| formula | space group | functional | result |
|---|---|---|---|
| trigonal BaYZn₂Ga₂ | P-3m1 | r²SCAN | unit-cell volume (Z = 1) 143.0 Å³ |
| LuCoBN | P4/nmm | HSE06 | conventional cell volume 85.05 Å³; number of atoms in the cell 8 |
| zinc-blende InAs | F-43m | PBE | unit cell volume (Z = 4) 237.1 Å³ |
| orthorhombic RbLi₂TaO₄ | Ama2 | r²SCAN | volume of the conventional unit cell (Z = 4) 474.6 Å³; volume per atom 14.83 Å³ |
| LiMgAuSn | F-43m | PET-OMat-S (machine-learned potential) | unit cell volume (Z = 4) 297.5 Å³; volume per atom 18.59 Å³ |
| orthorhombic ZrHfSi₄ | F222 | PET-OMat-S (machine-learned potential) | volume of the conventional unit cell 396.4 Å³; number of formula units Z 4 |
| hexagonal La₂Zn₂GeSn | P-6m2 | PET-OMat-S (machine-learned potential) | conventional cell volume (6 atoms) 149.9 Å³ |
| tetragonal Ag₂Cu | I4/mmm | HSE12s | conventional cell volume (Z = 2) 96.19 Å³; volume per atom 16.03 Å³ |